DFT results

r2SCAN+rVV10 predicts that rhombohedral Bi2 Na1 Pa1 S6 in R3 has a hole effective mass in the ab plane of 0.71 m_0 and an effective mass of holes in the c direction of 1.1 m_0. r2SCAN+rVV10 predicts that Cs6Au2HCl3 in C2/m has an effective mass of holes at 19° to the a-axis of 25 m_0 and a hole effective mass along [010] of 47 m_0. DFT (r2SCAN) predicts that trigonal Eu1 K1 O8 S2 in P3̄m1 has a hole effective mass in the ab plane of 6.7 m_0 and an effective mass of holes in the c direction of 11 m_0. r2SCAN+rVV10 predicts that trigonal Cl6 Cs2 Na1 Ru1 in P3̄m1 has a hole effective mass in the ab plane of 5.4 m_0. DFT (r2SCAN) predicts that monoclinic Cl1 Gd1 O3 Ti1 in C2/m has a m*h (15° off [101̄]) of 3.6 m_0, a hole effective mass along [010] of 5.7 m_0 and a m*h (13° off [101]) of 5.7 m_0. r2SCAN+rVV10 gives monoclinic C₂₁H₁₅FO₂S in P2₁ a [101] hole mass of 1.9 m_0 and a hole effective mass along [010] of 5.3 m_0. r2SCAN+U predicts that monoclinic Fe1 Li1 O8 W2 in C2/c has a hole eff. mass (10° from ab-plane normal) of 2.3 m_0, an effective mass of holes at 10° to the a-axis of 7.2 m_0 and a hole effective mass along [010] of 8.3 m_0. r2SCAN+rVV10 gives monoclinic C₆H₉KO₈ in P2₁ a m*h (2° off [101]) of 6.0 m_0, a hole effective mass along [010] of 8.7 m_0 and a m*h (29° off [101̄]) of 24 m_0.